Calculations on monoclinic Pb₅S₄Se (C2/m, no. 12) with mTASK (remark: doubtful) yield an electron effective mass of 0.21 m_0.
With HSE06, we obtain for rhombohedral TlIBr₂ (R3̄m, no. 166) a calculated min. direct gap of 2.64 eV, a calculated band gap including spin-orbit coupling of 2.09 eV and a calculated SOC-corrected minimum direct gap of 2.58 eV.
With r2SCAN, we obtain for CoBe2B (Pnma) a volume of 8 Å3/atom.
With LDA, we obtain for orthorhombic RhCu₂Al₄ (Cmmm, no. 65) a frequency of the lowest Γ-point optical mode (negative values denote imaginary frequencies) of 99.00 cm^-1.
With r2SCAN, we obtain for tetragonal Sc₄Pt₅In(001) surface (P4/mmm, no. 123) (terminated by half a plane of In over Pt) a direction-averaged surface stress (tensile positive) of 1.0 N/m.
Calculations on indium on the cadmium site in stannite Cu₂CdSiTe₄ with r2SCAN+rVV10 with HSE06 band edges yield an ε(+/0) − E_v of 1.14 eV, an E_c − ε(+/0) of 0.15 eV, an ε(0/−) − E_v of 1.22 eV and an E_c − ε(0/−) of 0.07 eV.
Calculations on orthorhombic LaBSe₃ (Pna2₁, no. 33) with HSE06 yield a high-frequency dielectric constant of 6.59, an optical index n of 2.57, a birefringence magnitude of 0.124, a sub-bandgap reflectance of 0.193 and an α_el of 18.9 Å³ per formula unit.
Calculations on a random mixed crystal of BN₀.₉₂₃P₀.₀₇₇ (F4̄3m, no. 216) with HSE06 yield a calculated bandgap of 4.1 eV.
Calculations on a random alloy of ScAgAu3 (I4/m) with r2SCAN yield a volume of 18 Å3/atom.
With r2SCAN+U, we obtain for rhombohedral Ba₄Mn₃ZrO₁₂ (R3̄m, no. 166) (T = 600 K) a third-order anharmonic force in classically sampled thermal configurations as a percent of the harmonic force of 20, a four-phonon percentage of the total scattering rate of heat-carrying phonons of 13 and a percentage of κ_lat carried by phonon coherences of 19.
With r2SCAN and r2SCAN+rVV10, we obtain for tetragonal NaInTe₂ (I4/mcm, no. 140) an ε(0) of 19.
With HSE06, we obtain for the Sr 3d5/2 core level of hexagonal Sr₅(PO₄)₃F (P6₃/m, no. 176) an electron binding energy with the valence band edge E_v taken as zero of 129.47 eV.
Calculations on monoclinic Gd(SO₄)(OH) (P2₁/c, no. 14) with r2SCAN yield a mean onsite force constant of the gadolinium atoms of 198 N/m, a mean onsite force constant of the hydrogen atoms of 277 N/m, a mean onsite force constant of the sulfur atoms of 1257 N/m and a mean onsite force constant of the oxygen atoms of 374 N/m.
Calculations on tetragonal ZrPt₅Sb (P4/mmm, no. 123) with r2SCAN yield a magnitude of the Sb quadrupole coupling constant of 16.4 MHz and a position of the highest-frequency peak in the antimony NQR spectrum of 4.93 MHz.
Calculations on clinopyroxene CaCoGe₂O₆ with r2SCAN+U yield a hull distance of 0.0 meV per atom and a density of 4.72 g/cc.
With r2SCAN, we obtain for Mg5AlSn4 (P4/mmm) a D(E_F) with spin-orbit interaction of 0.37 per eV per atom.
Calculations on amorphous hafnium titanate on top of indium arsenide with r2SCAN (remark: a learned potential made the glass; this method failed its lab check) yield a density ρ of the insulating film of 6.182 g/cc and an ε_∞ of the gate dielectric of 4.397.
Calculations on tetragonal Ti₂PdPt (P4/mmm, no. 123) with r2SCAN yield a width of the hyperbolic frequency range of 0.00 eV and an average interband ε₂ between 800 and 2500 nm of 39.
Calculations on tetragonal LuZr₂NbO₈ (I4̄, no. 82) with r2SCAN yield a volume of 12 Å3/atom.
Calculations on N on O's site in BaTe2O6 (Cmcm) (site 4c at 0 0.95 0.25, in the growth that favours it most) with r2SCAN with HSE06 band edges yield a defect formation enthalpy with the Fermi energy at midgap of 3.84 eV.
Calculations on N on O's site next to N on O's site in monoclinic HfO2 (P21/c) with r2SCAN yield a metastable ε(+/0) − E_v of 2.17 eV, a metastable ε(0/−) − E_v of 1.98 eV and a metastable ε(−/2−) − E_v of 1.30 eV.
Calculations on Li2CeNpF8 (I-4) with r2SCAN+U yield a magnetic moment of 0.0 μ_B/atom.
With r2SCAN, we obtain for SrMg2Sn2 (I4/mmm) a compression modulus of 42 GPa.
Calculations on fluorine on the oxygen site in olivine Mg₂GeO₄ (8d site (0.16, 0.52, 0.27)) with r2SCAN with HSE06 band edges (remark: further charges may be stable) yield an emission linewidth at 300 K for hole capture by the -1 charge state of 0.76 eV.